Simulation summary

Q: What does r²SCAN give for Zn4Pd3MgLa2 (P-4m2)?
A: The unit cell volume (10 atoms) is 198.8 Å³.

Q: What does r²SCAN give for AuCaSrP (F-43m)?
A: The unit cell volume is 394.7 Å³ and the number of formula units Z is 4.

Task: estimate the rigid-ion Morse (force field) result for Zn2GeO4 (Pbam).
Answer: unit cell volume 135.6 Å³, number of formula units Z 2 and volume per atom 9.687 Å³

Q: What does PET-MAD-S 1.6 (machine-learned potential) give for AlCdSbSe (R3m)?
A: The unit cell volume (hexagonal axes) is 348.6 Å³ and the number of atoms in the cell is 12.

Task: estimate the PBEsol result for AlPS2Se2 (P1).
Answer: unit cell volume (6 atoms) 142.5 Å³ and volume per atom 23.75 Å³

Q: What does LDA give for MnMgSe2 (P-4m2)?
A: The unit cell volume (4 atoms) is 97.00 Å³.

Task: estimate the MACE-MPA-0+D3(BJ) (machine-learned potential) result for Pb3ZrHf2O9 (Amm2).
Answer: unit cell volume 436.7 Å³, number of atoms in the cell 30 and volume per atom 14.56 Å³

Q: What does PBEsol give for Nb4AlC2P (P-6m2)?
A: The unit cell volume is 111.0 Å³ and the number of formula units Z is 1.

Task: estimate the r²SCAN result for CdCu2GeSe2S2 (C2).
Answer: unit cell volume 341.4 Å³, number of atoms in the cell 16 and volume per atom 21.34 Å³

Task: estimate the HSEsol result for ScCuBaSe3 (P21/m).
Answer: unit cell volume (12 atoms) 291.2 Å³

Task: estimate the r²SCAN result for ordered Mg0.5Zn0.5O (Pmc21).
Answer: unit cell volume (8 atoms) 94.44 Å³ and volume per atom 11.80 Å³

Q: What does HSE06 give for InPt2Sr2Si (P4mm)?
A: The unit cell volume is 152.8 Å³ and the number of atoms in the cell is 6.